Computed values

With r2SCAN+U and PBEsol+U, we obtain for TmFeO3 (P63cm) (remark: signs depend on the cell's orientation) an e15 coefficient of 0.07 C/m², an e31 coefficient of 0.02 C/m² and an e33 coefficient of -0.09 C/m². Calculations on YSiF7 (P21) with DFT (r2SCAN) (remark: signs depend on the cell's orientation) yield an e14 coefficient of 0.06 C/m², an e16 coefficient of -0.19 C/m², an e21 coefficient of -0.29 C/m², an e22 coefficient of -0.61 C/m², an e23 coefficient of -0.15 C/m² and an e25 coefficient of -0.05 C/m². Calculations on Pb2Cu(OH)4Cl2 (P4mm) with r2SCAN+rVV10 and HSE06 (remark: signs depend on the cell's orientation) yield an e15 coefficient of 0.02 C/m², an e31 coefficient of 0.07 C/m² and an e33 coefficient of 0.05 C/m². With r2SCAN+U and HSE06, we obtain for Fe2LuO4 (Pm) (remark: signs depend on the cell's orientation) an e31 coefficient of -0.15 C/m², an e32 coefficient of 0.07 C/m², an e33 coefficient of -0.10 C/m² and an e35 coefficient of -0.04 C/m². Calculations on Nb4Co5As5 (I-4) with DFT (r2SCAN) (remark: signs depend on the cell's orientation) yield an e14 coefficient of 0.20 C/m², an e15 coefficient of -0.14 C/m², an e31 coefficient of -0.12 C/m² and an e36 coefficient of 0.18 C/m². With r2SCAN+rVV10 and r2SCAN, we obtain for ordered CdSe0.25S0.75 (R3m) (remark: signs depend on the cell's orientation) an e15 coefficient of -0.17 C/m², an e22 coefficient of 0.25 C/m², an e31 coefficient of -0.17 C/m² and an e33 coefficient of 0.37 C/m². Calculations on LaNiBi (F-43m) with DFT (r2SCAN) (remark: signs depend on the cell's orientation) yield an e14 coefficient of 0.26 C/m². Calculations on InIrZrMg (F-43m) with DFT (r2SCAN) (remark: signs depend on the cell's orientation) yield an e14 coefficient of -0.70 C/m². Calculations on RbBe2BO3F2 (R32) with DFT (r2SCAN) (remark: signs depend on the cell's orientation) yield an e11 coefficient of 0.01 C/m² and an e14 coefficient of -0.03 C/m². With r2SCAN+U and HSE06, we obtain for MoSc2CaO6 (P1) (remark: signs depend on the cell's orientation) an e21 coefficient of -0.20 C/m², an e22 coefficient of -0.23 C/m², an e23 coefficient of -0.12 C/m², an e24 coefficient of -0.32 C/m², an e25 coefficient of -0.08 C/m² and an e26 coefficient of -0.37 C/m². With DFT (r2SCAN), we obtain for In8Ba8O19 (Cm) (remark: signs depend on the cell's orientation) an e31 coefficient of 0.09 C/m², an e32 coefficient of -0.44 C/m², an e33 coefficient of -0.14 C/m² and an e35 coefficient of 0.18 C/m². With DFT (r2SCAN), we obtain for Ti3Ni4Bi2Sb2 (I-42m) (remark: signs depend on the cell's orientation) an e14 coefficient of -0.46 C/m² and an e36 coefficient of -0.49 C/m². Calculations on AlAgSiTe4 (I-4) with r2SCAN+rVV10 and r2SCAN (remark: signs depend on the cell's orientation) yield an e14 coefficient of 0.07 C/m², an e15 coefficient of 0.03 C/m², an e31 coefficient of 0.02 C/m² and an e36 coefficient of 0.04 C/m². With r2SCAN+rVV10 and r2SCAN, we obtain for NbAg3S4 (P-43m) (remark: signs depend on the cell's orientation) an e14 coefficient of -0.03 C/m². Calculations on ZnSe (R3m) with DFT (r2SCAN) (remark: signs depend on the cell's orientation) yield an e15 coefficient of -0.02 C/m², an e22 coefficient of 0.00 C/m², an e31 coefficient of -0.02 C/m² and an e33 coefficient of 0.01 C/m². Calculations on GaInZn3O6 (R3m) with DFT (r2SCAN) (remark: signs depend on the cell's orientation) yield an e15 coefficient of -0.10 C/m², an e22 coefficient of 0.09 C/m², an e31 coefficient of -0.07 C/m² and an e33 coefficient of 0.37 C/m². Calculations on In3BiSr2O8 (R3m) with DFT (r2SCAN) (remark: signs depend on the cell's orientation) yield an e15 coefficient of 0.12 C/m², an e22 coefficient of -0.55 C/m², an e31 coefficient of -0.18 C/m² and an e33 coefficient of -0.80 C/m². Calculations on SrGeN2 (I-42d) with DFT (r2SCAN) (remark: signs depend on the cell's orientation) yield an e14 coefficient of 0.48 C/m² and an e36 coefficient of 2.01 C/m². With r2SCAN+U and HSE06, we obtain for SnMnMgLaO6 (Pc) (remark: signs depend on the cell's orientation) an e31 coefficient of 0.09 C/m², an e32 coefficient of -0.46 C/m², an e33 coefficient of -0.34 C/m² and an e35 coefficient of -0.97 C/m². With DFT (r2SCAN), we obtain for Ca3P4 (Fdd2) (remark: signs depend on the cell's orientation) an e15 coefficient of -0.10 C/m², an e24 coefficient of 0.13 C/m², an e31 coefficient of -0.11 C/m², an e32 coefficient of -0.06 C/m² and an e33 coefficient of -0.26 C/m². Calculations on Na4Al3Ge3O12Br (P-43n) with DFT (r2SCAN) (remark: signs depend on the cell's orientation) yield an e14 coefficient of 0.23 C/m². With DFT (r2SCAN), we obtain for IrSi3P2 (P1) (remark: signs depend on the cell's orientation) an e11 coefficient of -0.11 C/m², an e12 coefficient of -0.10 C/m², an e13 coefficient of -0.01 C/m², an e14 coefficient of 0.04 C/m², an e15 coefficient of -0.02 C/m² and an e16 coefficient of -0.01 C/m². With r2SCAN+rVV10 and r2SCAN, we obtain for Cd5Te4S (R3m) (remark: signs depend on the cell's orientation) an e15 coefficient of 0.06 C/m², an e22 coefficient of 0.07 C/m², an e31 coefficient of 0.03 C/m² and an e33 coefficient of -0.20 C/m². With DFT (r2SCAN), we obtain for KNO3 (R3m) (remark: signs depend on the cell's orientation) an e15 coefficient of 0.09 C/m², an e22 coefficient of 0.03 C/m², an e31 coefficient of -0.05 C/m² and an e33 coefficient of -0.29 C/m².